DFT results

Calculations on Li2TlI3 [P-4m2] with HSE yield a unit cell volume of 209.3 Å³, a number of formula units Z of 1 and a volume per atom of 34.88 Å³.
With GGA-PBEsol, we obtain for CaTi4Sn3O12 [P-1] a unit cell volume of 558.8 Å³, a number of formula units Z of 2 and a volume per atom of 13.97 Å³.
Calculations on Sr(C3HO4N4)2·4H2O [C2/c] with r2SCAN+rVV10 yield a unit cell volume of 1436 Å³ and a number of formula units Z of 4.
Calculations on hexagonal K3Bi [P63/mmc] with CHGNet 0.3.0+D3(BJ) (machine-learned potential) yield a unit cell volume of 346.9 Å³ and a number of atoms in the cell of 8.
Calculations on Fe8Co3Ga [P4/mmm] with r²SCAN yield a unit cell volume of 140.9 Å³ and a number of atoms in the cell of 12.
Calculations on AlLiF6 [Fm-3m] with GGA-PBEsol yield a unit cell volume of 421.7 Å³, a number of atoms in the cell of 32 and a volume per atom of 13.18 Å³.
Calculations on Ti3Se2Te4 [P-3m1] with r2SCAN+D3(BJ) yield a unit cell volume (Z = 1) of 226.2 Å³.
Calculations on TlIO3 [R3m] with SevenNet-l3i5 (machine-learned potential) yield a unit cell volume (hexagonal axes, Z = 3) of 292.3 Å³.
With r2SCAN+U+rVV10, we obtain for Fe2PuCl8 [C2/m] a unit cell volume of 591.6 Å³ and a number of atoms in the cell of 22.
Calculations on InAl4P4As [Imm2] with MACE-MPA-0 (machine-learned potential) yield a unit cell volume of 444.5 Å³ and a number of formula units Z of 2.
Calculations on Se [Pbam] with PBE+D3(BJ) yield a unit cell volume of 92.25 Å³ and a number of atoms in the cell of 4.
With GGA-PBEsol, we obtain for Ga2AlIn2N5 [R3m] a unit cell volume (hexagonal axes) of 383.6 Å³, a number of formula units Z of 3 and a volume per atom of 12.79 Å³.
Calculations on Hg3SSe2 [I-4m2] with r²SCAN yield a unit cell volume (Z = 2) of 343.4 Å³.
Calculations on ordered Ba0.5Sr0.5Bi5 [C2/m] with r²SCAN (remark: doubtful: it relaxed to a cell whose proportions differ from the given one's by over 8%) yield a unit cell volume (24 atoms) of 854.8 Å³.
Calculations on LaAl2Ge2 [P-3m1] with GGA-PBEsol yield a unit cell volume of 110.6 Å³, a number of atoms in the cell of 5 and a volume per atom of 22.12 Å³.
With r²SCAN, we obtain for Ir3Si4 [R-3m] a unit cell volume (hexagonal axes, 21 atoms) of 320.9 Å³ and a volume per atom of 15.28 Å³.